1. GaCuSeS [Cc, monoclinic]: DFT-r2SCAN elastic stiffness C46 0.3 GPa
2. PbTe₅O₁₁ [C2/c, monoclinic]: DFT-r2SCAN E_form -1.11 eV per atom
3. ordered Hf₀.₅Ti₀.₅Mn₂ [R3m, rhombohedral], double counting: fixed, bands: r2scan, kelvin: 600: r²SCAN+DMFT at 600 K with a fixed double counting, paramagnetic paramagnetic DMFT band gap 0.0 eV, maximum persistent local magnetic moment along one axis in the paramagnetic state (DMFT) 0.90 μB, max. local √⟨m_z²⟩ (DMFT) 2.23 μB
4. Ta₂SrBa₃O₉ [P3̄m1, trigonal], cesium incorporated on the barium sublattice (12-fold site), Cs doping level: 11.1%: DFT-PBEsol theoretical maximum bandgap in the neighbourhood of the Fermi energy 3.259 eV, theoretical E_gap (HOMO-LUMO) 0.000 eV
5. B4AsP3 [P-43m]: MGGAC harmonic average of the effective mass of holes over crystal directions 0.276 m_0
6. In₂Zn₃Te₆ [R3, rhombohedral]: DFT-HSE06 high-frequency relative permittivity 7.93, refractive index (RI) 2.82, n_max − n_min 0.006, normal-incidence reflectance below the band gap 0.227, αel 57.8 Å³ per formula unit
7. Co₂CuF₉ [C2, monoclinic]: r²SCAN+U maximum integrated spin magnetization within an atomic sphere 3.05 μB
8. Ga₅AgSe₈ [C2, monoclinic]: DFT-r2SCAN hull distance 6 meV per atom, E_coh 3.31 eV per atom, volumetric mass density 5.18 g cm⁻³
9. SnZn₂Se₄ [I4̄2m, tetragonal]: r²SCAN+rVV10 centroid of the Zn-projected phonon DOS 145 cm^-1, centroid of the Sn-projected phonon DOS 145 cm^-1, centroid of the Se-projected phonon DOS 150 cm^-1
10. AlGaTe₃ [Cc, monoclinic]: r²SCAN+rVV10 theoretical E_gap 0.99 eV
11. Pd2AuSn4 [R-3m]: DFT-r2SCAN Im ε_inter at ħω = 0.5 eV 66, Im ε_inter at ħω = 0.75 eV 40, Im ε_inter at ħω = 1 eV 38, Im ε_inter at ħω = 1.25 eV 33, Im ε_inter at ħω = 1.5 eV 26, Im ε_inter at ħω = 2 eV 24
12. Sc5HfZr2 [Pbam]: DFT-r2SCAN Drude plasma energy ħΩ_p 2.08 eV, rms electron group velocity at EF 1.71 ×10⁵ m/s, ρλ 21.4 ×10⁻¹⁶ Ω m², minimum plasma frequency 1.87 eV, maximum plasma frequency 2.23 eV, ρλ along the most favorable axis 19.0 ×10⁻¹⁶ Ω m²
13. CsAgN₂O₆ [C2/m, monoclinic], holes in the valence band: HSE06+SOC (remark: The holes are so heavy that they may hop rather than move in bands, which the calculation assumes) thermoelectric power (TEP) at 600 K with doping of 1e+18 per cubic centimetre 833 μV K⁻¹, thermoelectric power (TEP) at 600 K with doping of 1e+19 per cubic centimetre 635 μV K⁻¹, thermoelectric power (TEP) at 600 K with doping of 1e+20 per cubic centimetre 436 μV K⁻¹, thermoelectric power (TEP) at 600 K with doping of 1e+21 per cubic centimetre 236 μV K⁻¹
14. Rh₂TiMg₂ [Cmmm, orthorhombic]: DFT-r2SCAN Vzz at the Mg nucleus 0.74 ×10²¹ V/m², asymmetry parameter of the electric field gradient at Mg 0.81, size of the Mg NMR quadrupolar coupling CQ 3.55 MHz, highest ν_NQR(Mg) 0.969 MHz, Vzz at the Ti nucleus 1.17 ×10²¹ V/m², asymmetry parameter of the electric field gradient at Ti 0.24
15. orthorhombic YF₃: DFT-HSE06 E_form -4.33 eV per atom [expt.: formation enthalpy = -1718.8 kJ/mol (298 K)]
16. In₂Sr₃GeSi [Imm2, orthorhombic]: DFT-r2SCAN volume-normalized absorption cross section of a small nanosphere in water (400–700 nm) 12 μm²/μm³, volume-normalized absorption cross section of a small nanosphere in water (700–1350 nm) 5.2 μm²/μm³
17. RuIr2 [I4/mmm]: DFT-HSE06 theoretical E_gap 0.00 eV
18. Mn3WO6 [R-3]: r²SCAN+U frequency of the softest optical mode at the Brillouin-zone center 75 cm^-1
19. C₁₂H₂₈O₄P₂S₄ [P1̄, triclinic]: DFT-HSE06 theoretical minimum vertical gap between the valence and conduction bands 4.21 eV, theoretical band gap in the presence of spin-orbit coupling 4.22 eV
20. C₁₀H₁₂N₂O₄Zn [P2/c, monoclinic]: r²SCAN+rVV10 theoretical minimum vertical gap between the valence and conduction bands 3.71 eV
21. P63/mmc Ti3Al(10-10) on Pbcn FeAl3Si2(100): r²SCAN+rVV10 interface separation energy 3.56 J m-2, minimum interfacial distance 2.47 angstrom, work function difference (film minus the substrate) -0.960 eV
22. RhC₄N₂H₄Br₂ [Cmmm, orthorhombic]: r²SCAN+rVV10 E_form -0.20 eV per atom
23. La₂O₄ [C2/m, monoclinic], for T = 300 K: DFT-r2SCAN lattice contribution to the thermal conductivity parallel to a 10 W m-1 K-1, lattice thermal conductivity κl in the b direction 9.5 W m-1 K-1, lattice thermal conductivity κl in the c direction 6.9 W m-1 K-1
24. rock-salt BaO [Fm-3m], (111) surface, on: cation: DFT-r2SCAN (remark: with the NH3 split) adsorption energy E_ads of NH₃ on a surface metal or metalloid cation -1.41 eV